Pt9InAl2 (P4/mmm) | r2SCAN | perceptual lightness L*: 84 | color coordinate a*: -2 | CIELAB b*: -2 | metric chroma C*ab: 3
AgCuPd₄ (P4/mmm) | r2SCAN | perceptual lightness L*: 84 | color coordinate a*: 0.00 | CIELAB b*: 5 | metric chroma C*ab: 5
HfPd₄Sc₅ (P4/mmm) | r2SCAN | perceptual lightness L*: 75 | color coordinate a*: 8 | CIELAB b*: 15 | metric chroma C*ab: 17
C₂GaNb₃ (P6₃/mmc) | r2SCAN | perceptual lightness L*: 82 | color coordinate a*: -1 | CIELAB b*: 7 | metric chroma C*ab: 7
Cu₂Ge₂La₃Rh₂Si₂ (Immm) | r2SCAN | perceptual lightness L*: 72 | color coordinate a*: 1 | CIELAB b*: 3 | metric chroma C*ab: 3
GeRh₂Y₂ (C2/c) | r2SCAN | perceptual lightness L*: 76 | color coordinate a*: 0.00 | CIELAB b*: 2 | metric chroma C*ab: 2
SrLa4Al5 (P4/mmm) | r2SCAN | perceptual lightness L*: 82 | color coordinate a*: 0.00 | CIELAB b*: -5 | metric chroma C*ab: 5
Ge₂Sn₂Zr₅ (Cmce) | r2SCAN | perceptual lightness L*: 73 | color coordinate a*: 0.00 | CIELAB b*: 2 | metric chroma C*ab: 2
Nb5Mo4Au (P4/mmm) | r2SCAN | perceptual lightness L*: 81 | color coordinate a*: 3 | CIELAB b*: 4 | metric chroma C*ab: 5
PdCuAg2 (Pmma) | r2SCAN | perceptual lightness L*: 83 | color coordinate a*: 0.00 | CIELAB b*: 5 | metric chroma C*ab: 5
Cu₃Ga₄IrSr₂ (P-4m2) | r2SCAN | perceptual lightness L*: 84 | color coordinate a*: 2 | CIELAB b*: 7 | metric chroma C*ab: 7
AlFeMn (I4mm) | r2SCAN | perceptual lightness L*: 76 | color coordinate a*: 1 | CIELAB b*: 4 | metric chroma C*ab: 4
CoFe₃Sc₂ (P6₃/mmc) | r2SCAN | perceptual lightness L*: 78 | color coordinate a*: 3 | CIELAB b*: 0.00 | metric chroma C*ab: 3
Ag₂Yb (Imma) | r2SCAN | perceptual lightness L*: 88 | color coordinate a*: -4 | CIELAB b*: 0.00 | metric chroma C*ab: 4
As₂LaPd₅ (Immm) | r2SCAN | perceptual lightness L*: 74 | color coordinate a*: -1 | CIELAB b*: 3 | metric chroma C*ab: 3
GaIr₃Y₄ (Pmm2) | r2SCAN | perceptual lightness L*: 80 | color coordinate a*: 0.00 | CIELAB b*: 2 | metric chroma C*ab: 2
CuTi₂ (I4/mmm) | r2SCAN | perceptual lightness L*: 83 | color coordinate a*: -4 | CIELAB b*: 5 | metric chroma C*ab: 6
OSb₂Y₂ (C2/m) | r²SCAN+rVV10 | perceptual lightness L*: 67 | color coordinate a*: -1 | CIELAB b*: -2 | metric chroma C*ab: 2
AsCu₂Te₄ (P-42m) | r²SCAN+rVV10 | perceptual lightness L*: 67 | color coordinate a*: 0.00 | CIELAB b*: 7 | metric chroma C*ab: 7
IrNi₄Pt₅ (P4/mmm) | r2SCAN | perceptual lightness L*: 87 | color coordinate a*: 0.00 | CIELAB b*: 3 | metric chroma C*ab: 3
FeTe₂Ti₆ (P-62m) | r2SCAN | perceptual lightness L*: 77 | color coordinate a*: 3 | CIELAB b*: -1 | metric chroma C*ab: 3
MoS₄V (P-6m2) | r²SCAN+rVV10 | perceptual lightness L*: 69 | color coordinate a*: 1 | CIELAB b*: -2 | metric chroma C*ab: 2
Ca₂Ni₁₂Si₇ (P-6) | r2SCAN | perceptual lightness L*: 77 | color coordinate a*: -1 | CIELAB b*: 4 | metric chroma C*ab: 4
AuCa₂Pd₃Sn₄ (P-4m2) | r2SCAN | perceptual lightness L*: 83 | color coordinate a*: -1 | CIELAB b*: 19 | metric chroma C*ab: 19
AlCTi₂V (P4/mmm) | r2SCAN | perceptual lightness L*: 78 | color coordinate a*: -3 | CIELAB b*: -1 | metric chroma C*ab: 4
HfNb₂Ta (P4/mmm) | r2SCAN | perceptual lightness L*: 76 | color coordinate a*: 13 | CIELAB b*: 6 | metric chroma C*ab: 14
Ga₂HfIr₃ (P4/mmm) | r2SCAN | perceptual lightness L*: 76 | color coordinate a*: -5 | CIELAB b*: 2 | metric chroma C*ab: 5
AgBiIn (F-43m) | r²SCAN+rVV10 | perceptual lightness L*: 88 | color coordinate a*: 3 | CIELAB b*: 3 | metric chroma C*ab: 5
MgAu8Zn2 (C2/m) | r2SCAN | perceptual lightness L*: 87 | color coordinate a*: 2 | CIELAB b*: 10 | metric chroma C*ab: 10
Cu₁₂Sc (I4/mmm) | r2SCAN | perceptual lightness L*: 81 | color coordinate a*: 3 | CIELAB b*: 0.00 | metric chroma C*ab: 3
AlRu₆Zr₅ (Immm) | r2SCAN | perceptual lightness L*: 75 | color coordinate a*: 2 | CIELAB b*: -1 | metric chroma C*ab: 2
Sc2ZrPd4Ge4 (Immm) | r2SCAN | perceptual lightness L*: 76 | color coordinate a*: 0.00 | CIELAB b*: 1 | metric chroma C*ab: 1